{"compound": "monoclinic CdPb3Se2STe", "space_group": "Cm, #8", "method": "DFT-PBEsol", "lowest ω_opt(Γ) (< 0 if imaginary) [cm-1]": 28.89}
{"compound": "Fe3C-type Pd3Si", "measured": "density 10.118 g/cm³ (X-ray)", "method": "DFT-r2SCAN", "shear modulus G [GPa]": 48.1, "Young's modulus [GPa]": 132, "Poisson's ratio σ": 0.37, "volumetric mass density [g cm⁻³]": 9.94, "bulk modulus (K) [GPa]": 174, "universal anisotropy index A^U": 0.90}
{"compound": "trigonal RbHgRhCl6", "space_group": "P312, #149", "method": "r²SCAN+rVV10", "hole effective mass in the ab plane [m₀]": 6.6, "c-axis hole mass mh,c [m₀]": 13}
{"compound": "Pt3Al2", "space_group": "I4/mmm", "method": "DFT-r2SCAN", "E_f [eV per atom]": -0.91}
{"compound": "orthorhombic FeC4O4", "space_group": "Ibam, #72", "method": "r²SCAN+rVV10", "remark": "doubtful", "conduction-band effective mass [m₀]": 6.84}
{"compound": "SnSe/MoSeS heterobilayer", "method": "r²SCAN+rVV10", "binding energy per unit area [meV Å⁻²]": 21.02, "van der Waals gap [angstrom]": 3.27, "interface dipole potential step [eV]": -0.222}
{"compound": "orthorhombic CrMnB2", "space_group": "Amm2, #38", "method": "DFT-r2SCAN", "net magnetization [Bohr magnetons per atom]": 0.00}
{"compound": "monoclinic La4PAsSb2", "space_group": "P2/m, #10", "system": "-1% uniaxial strain along [001]", "method": "DFT-PBEsol", "electronic density of states near the Fermi level (within about 0.2 eV) [states/eV per atom]": 0.146, "elastic strain energy [meV/atom]": 0.670, "uniaxial stress (tension positive) [GPa]": -0.732}
{"compound": "monoclinic Ba3Hf2MoO9", "space_group": "C2/m, #12", "method": "r²SCAN+U", "Néel transition temperature [K]": 51, "magnetic transition temperature (MFA) [K]": 93, "Weiss temperature θW [K]": -99, "magnon band width [meV]": 25, "maximum spin wave speed c_max [km/s]": 18, "lowest magnon propagation speed [km/s]": 3.3}
{"compound": "tetragonal Mg2Rh5SiB2", "space_group": "P4/mbm, #127", "method": "DFT-r2SCAN", "principal EFG component Vzz at the Mg site [×10²¹ V/m²]": 0.76, "ηQ(Mg)": 0.56, "absolute value of eQV_zz/h at the magnesium nucleus [MHz]": 3.67, "highest nuclear quadrupole resonance frequency of magnesium [MHz]": 1.04, "principal EFG component Vzz at the Si site [×10²¹ V/m²]": 3.49, "ηQ(Si)": 0.00}
{"compound": "orthorhombic Y2Te3", "space_group": "Fddd, #70", "method": "r²SCAN and r²SCAN+rVV10", "wavenumber of the highest-lying longitudinal polar phonon [cm-1]": 202}
{"compound": "half-Heusler MgNiBi", "space_group": "F-43m, #216", "system": "neutral Ni vacancy (V_Ni), Ni-rich", "method": "DFT-r2SCAN", "unrelaxed E_form [eV]": 0.12, "change in net magnetic moment [μB]": 0.0}
{"compound": "trigonal AgSbTeO6", "space_group": "P-31c, #163", "system": "conduction electrons", "method": "r²SCAN+SOC", "remark": "The undoped crystal's own electrons and holes change the coefficient by 10 μV/K or more up to 10¹⁸ per cm³ at 600 K and up to 10¹⁹ at 900 K, and the second set's often at heavier doping and lower temperature too. Those values hang on the gap, and on giving electrons and holes the same relaxation time. r2SCAN usually makes a gap too narrow. HSE06 gives these bands a gap of 1.85 eV", "Seebeck coefficient at 300 K and a carrier concentration of 1e+18 cm⁻³ [μV K⁻¹]": -359, "Seebeck coefficient at 300 K and a carrier concentration of 1e+19 cm⁻³ [μV K⁻¹]": -173, "Seebeck coefficient at 300 K and a carrier concentration of 1e+20 cm⁻³ [μV K⁻¹]": -49}
{"compound": "tetragonal Ni9AlSi2", "space_group": "P4/mmm, #123", "method": "DFT-r2SCAN", "volume magnetization μ0M [T]": 0.13, "spin polarization P at the Fermi energy [%]": -75}
{"compound": "tetragonal Mn2NiP", "space_group": "I-4, #82", "method": "DFT-r2SCAN", "number of 3d electrons per manganese atom in filled states": 5.6, "occupied Mn 3d band center relative to the Fermi level [eV]": -3.03, "number of 3d electrons per nickel atom in filled states": 8.9, "occupied Ni 3d band center relative to the Fermi level [eV]": -2.47, "number of 3p electrons per phosphorus atom in filled states": 4.1, "occupied P 3p band center relative to the Fermi level [eV]": -5.34}
{"compound": "SrCuAu4In2", "space_group": "R-3m", "method": "DFT-r2SCAN", "partial DOS of Sr 4d states at EF per eV and Sr atom": 0.40, "partial DOS of Cu 3d states at EF per eV and Cu atom": 0.092, "partial DOS of Au 5d states at EF per eV and Au atom": 0.079, "partial DOS of In 5s states at EF per eV and In atom": 0.11, "partial DOS of In 5p states at EF per eV and In atom": 0.50}
{"compound": "tetragonal Fr2AgBiBr2Cl4", "space_group": "I4/mmm, #139", "method": "r²SCAN+D4", "E_f [eV per atom]": -1.56}
{"compound": "HfPdAgAl", "space_group": "F-43m", "method": "GAM", "E_f [eV per atom]": -0.31}
{"compound": "cubic Fe (100)/cubic ZnAl2O4 (100) contact", "method": "r²SCAN+rVV10 with HSE06 band edges", "remark": "this method failed a lab check: a barrier's change between two metals on one substrate", "n-type SBH [eV]": 3.68, "p-type SBH [eV]": 2.36}
{"compound": "tetragonal BeAg2GeO4", "space_group": "I-4, #82", "method": "DFT-PBEsol", "calculated Eg^dir [eV]": 0.669}
{"compound": "orthorhombic HfCu5Zn7", "space_group": "Imm2, #44", "method": "DFT-r2SCAN", "unscreened plasma energy of the conduction electrons [eV]": 4.56, "lowest of the three principal unscreened plasma energies [eV]": 4.35, "lowest bulk plasmon energy [eV]": 13.45, "plasmonic quality factor −ε1/ε2 at 633 nm": 0.98, "solar absorptance at zero transmittance [%]": 29, "VLT (10 nm film) [%]": 32}
{"compound": "tetragonal Hf2TiCu2Zn5", "space_group": "P4/mbm, #127", "method": "DFT-r2SCAN", "ρλ along the worst axis [×10⁻¹⁶ Ω m²]": 36.6, "degree of spin polarization of the current [%]": -8}
{"compound": "SrAl3", "space_group": "P63/mmc", "method": "DFT-r2SCAN", "net magnetization [Bohr magnetons per atom]": 0.00}
{"compound": "rhombohedral RbMg4P3", "space_group": "R-3m, #166", "method": "Boltzmann equation in r²SCAN+rVV10", "proportion of κL due to wave-like phonon tunnelling at 300 K (Boltzmann equation, r2SCAN) [%]": 4.27, "max/min LTC anisotropy at 300 K (DFT-r2SCAN + BTE)": 2.70, "lattice thermal conductivity along the least conductive direction at 300 K (BTE, r2SCAN) [W/m·K]": 1.76, "r2SCAN Boltzmann-equation mean phonon linewidth relative to frequency at 300 K [%]": 1.92, "average κL at 300 K (BTE, r2SCAN) [W/m·K]": 3.75}